## Hg₂Na₃ (space group P4₂/mnm)
r2SCAN meta-GGA results
mean Bader charge (Na): 0.75 e
mean Bader charge (Hg): -1.12 e

## TlCu6S4 (space group I4/mmm)
r2SCAN meta-GGA results
mean Bader charge (Tl): 0.65 e
mean Bader charge (Cu): 0.51 e
mean Bader charge (S): -0.92 e

## SnCu₃ (space group Pm3̄m)
r2SCAN meta-GGA results
mean Bader charge (Cu): -0.07 e
mean Bader charge (Sn): 0.21 e

## HgAgTl₂Cl₆ (space group C2/m)
r²SCAN+rVV10 results
mean Bader charge (Tl): 0.78 e
mean Bader charge (Ag): 0.83 e
mean Bader charge (Hg): 0.91 e
mean Bader charge (Cl): -0.55 e

## RuCo₄Nb (space group F4̄3m)
r2SCAN meta-GGA results
mean Bader charge (Nb): 1.25 e
mean Bader charge (Co): -0.19 e
mean Bader charge (Ru): -0.51 e

## SrRh6Sn3Sb (space group P-6m2)
r2SCAN meta-GGA results
mean Bader charge (Sr): 1.38 e
mean Bader charge (Rh): -0.55 e
mean Bader charge (Sn): 0.41 e
mean Bader charge (Sb): 0.66 e

## NiNb₂Ge (space group P2₁/m)
r2SCAN meta-GGA results
mean Bader charge (Nb): 1.06 e
mean Bader charge (Ni): -1.06 e
mean Bader charge (Ge): -1.06 e

## RhF₅ (space group C2/c)
r²SCAN+rVV10 results
mean Bader charge (Rh): 2.25 e
mean Bader charge (F): -0.45 e

## Zn₃RhLa₄ (space group P4/mmm)
r2SCAN meta-GGA results
mean Bader charge (La): 1.19 e
mean Bader charge (Rh): -1.54 e
mean Bader charge (Zn): -1.07 e

## LaPd4P2 (space group P42/mnm)
r2SCAN meta-GGA results
mean Bader charge (La): 1.64 e
mean Bader charge (Pd): -0.17 e
mean Bader charge (P): -0.49 e

## irarsite (IrAsS) (space group P213)
r2SCAN meta-GGA results
mean Bader charge (Ir): 0.12 e
mean Bader charge (As): 0.39 e
mean Bader charge (S): -0.50 e

## C19H12N2O2 (space group C2221)
r²SCAN+rVV10 results
mean Bader charge (C): 0.21 e
mean Bader charge (H): 0.08 e
mean Bader charge (O): -1.20 e
mean Bader charge (N): -1.27 e

## Eu6RuO12 (space group R-3)
r2SCAN meta-GGA results
mean Bader charge (Eu): 2.08 e
mean Bader charge (Ru): 2.18 e
mean Bader charge (O): -1.22 e

## GaAuYLa (space group F4̄3m)
r2SCAN meta-GGA results
mean Bader charge (La): 1.40 e
mean Bader charge (Y): 1.64 e
mean Bader charge (Au): -1.62 e
mean Bader charge (Ga): -1.42 e

## RhHoGe₂ (space group Immm)
r2SCAN meta-GGA results
mean Bader charge (Ho): 1.65 e
mean Bader charge (Rh): -1.04 e
mean Bader charge (Ge): -0.30 e

## TlBS₃ (space group P2₁/c)
r2SCAN meta-GGA results
mean Bader charge (Tl): 0.68 e
mean Bader charge (B): 1.63 e
mean Bader charge (S): -0.77 e

## K4Ni3O6 (space group P1)
r²SCAN+U results
mean Bader charge (K): 0.84 e
mean Bader charge (Ni): 1.11 e
mean Bader charge (O): -1.11 e

## SnAgSc (space group F4̄3m)
r2SCAN meta-GGA results
mean Bader charge (Sc): 1.58 e
mean Bader charge (Ag): -1.11 e
mean Bader charge (Sn): -0.48 e

## Mg₂CuLaSe₄ (space group Cmcm)
r2SCAN meta-GGA results
mean Bader charge (La): 1.83 e
mean Bader charge (Cu): 0.34 e
mean Bader charge (Mg): 1.69 e
mean Bader charge (Se): -1.39 e

## MnCuP₂O₇ (space group C2)
r²SCAN+U results
mean Bader charge (Cu): 1.30 e
mean Bader charge (Mn): 1.64 e
mean Bader charge (P): 3.90 e
mean Bader charge (O): -1.53 e

## Al₂AuAgTe₄ (space group I4̄2m)
r²SCAN+rVV10 results
mean Bader charge (Ag): 0.13 e
mean Bader charge (Au): -0.24 e
mean Bader charge (Al): 1.96 e
mean Bader charge (Te): -0.96 e

## BaCoIrO6 (space group P312)
r²SCAN+U results
mean Bader charge (Ba): 1.71 e
mean Bader charge (Co): 1.58 e
mean Bader charge (Ir): 2.32 e
mean Bader charge (O): -0.94 e

## Al₂RhSc₃ (space group P4/mmm)
r2SCAN meta-GGA results
mean Bader charge (Sc): 1.41 e
mean Bader charge (Rh): -1.88 e
mean Bader charge (Al): -1.17 e

## PdSc₃ (space group Cmcm)
r2SCAN meta-GGA results
mean Bader charge (Sc): 0.91 e
mean Bader charge (Pd): -2.73 e